Task: estimate the r2SCAN meta-GGA result for NaLi2O9 [Imm2].
Answer: volume of the unit cell (Z = 2) 248.6 Å³

Q: What does r2SCAN meta-GGA give for La2Pd4GaAl3 [P-4m2]?
A: The cell volume (10 atoms) is 197.1 Å³ and the volume per atom is 19.71 Å³.

Q: What does DFT (PBEsol) give for defect stannite ZnIn2Se4?
A: The unit cell volume is 372.4 Å³, the number of formula units Z is 2 and the volume per atom is 26.60 Å³.

Task: estimate the r2SCAN meta-GGA result for Fe2P-type Pt2Ge [P-62m].
Answer: cell volume (9 atoms) 139.3 Å³ and volume per atom 15.47 Å³

Q: What does PET-OMAD-S (machine-learned potential) give for YSc2Au3 [P4/mmm]?
A: The unit-cell volume (Z = 1) is 119.6 Å³.

Task: estimate the r2SCAN meta-GGA result for HfTi2SiO8 [Cmm2].
Answer: cell volume 245.9 Å³, number of atoms in the cell 24 and volume per atom 10.25 Å³

Q: What does r²SCAN+rVV10 give for NaReO4 [I4_1/a]?
A: The unit cell volume (24 atoms) is 319.7 Å³.

Task: estimate the SOGGA result for Sr4Mg5La [P4/mmm].
Answer: volume of the unit cell (Z = 1) 338.6 Å³

Task: estimate the optB86b-vdW result for spinel CoCr2O4 [Fd-3m].
Answer: volume of the unit cell (56 atoms) 568.4 Å³

Task: estimate the r2SCAN meta-GGA result for LiAl3P2S2 [P-4m2].
Answer: cell volume V 160.7 Å³ and number of atoms in the cell 8

Q: What does DFT (PBEsol) give for Mg4Hg4SeSTe6 [Cm]?
A: The unit cell volume is 1020 Å³ and the number of formula units Z is 2.

Task: estimate the DFT (PBEsol) result for Pb4SnSSe4 [C2/m].
Answer: unit-cell volume 547.9 Å³, number of formula units Z 2 and volume per atom 27.39 Å³

Q: What does DFT (PBE) give for Ga2AlP2As [P3m1]?
A: The unit-cell volume (Z = 1) is 132.2 Å³ and the volume per atom is 22.03 Å³.

Q: What does r²SCAN+rVV10 give for LiInSeS [Pna21]?
A: The volume of the unit cell (16 atoms) is 387.5 Å³.

Q: What does r²SCAN+rVV10 give for Hf4Rh4Hg3 [I4mm]?
A: The unit cell volume (22 atoms) is 404.1 Å³.

Task: estimate the MACE-MPA-0 (machine-learned potential) result for SnSO4 [Pnma].
Answer: unit cell volume 375.9 Å³, number of formula units Z 4 and volume per atom 15.66 Å³

Task: estimate the r2SCAN meta-GGA result for Bi2B8O15 [P-1].
Answer: cell volume V (Z = 2) 602.0 Å³

Q: What does r²SCAN+D3(BJ) give for WHfMo2S8 [P-6m2]?
A: The cell volume V is 226.2 Å³, the number of formula units Z is 1 and the volume per atom is 18.85 Å³.

Task: estimate the r2SCAN meta-GGA result for V4GaGe [P4/mmm].
Answer: unit cell volume (Z = 1) 81.47 Å³

Q: What does r²SCAN+rVV10 give for chalcopyrite LiAlTe2?
A: The unit cell volume is 476.2 Å³, the number of formula units Z is 4 and the volume per atom is 29.76 Å³.

Task: estimate the r2SCAN meta-GGA result for Na2BrI [R-3m].
Answer: unit-cell volume (hexagonal axes) 360.3 Å³, number of formula units Z 3 and volume per atom 30.02 Å³

Q: What does DFT (PBE) give for alpha-CdSO4?
A: The volume of the conventional unit cell (12 atoms) is 156.7 Å³.

Task: estimate the DFT (PBE) result for Y2ZnP2Br2 [R3m].
Answer: volume of the conventional unit cell (hexagonal axes) 1180 Å³ and number of atoms in the cell 42

Task: estimate the MS1 result for YScPdCu [F-43m].
Answer: unit cell volume 311.0 Å³, number of atoms in the cell 16 and volume per atom 19.44 Å³